Calculated properties

Crystal	Symmetry	Functional	Remark	Magnetic moment per formula unit [μB]
tetragonal FeV₂Si₂	P4/mbm, tetragonal	HLE17	other calculations of this phase find no net moment	4.00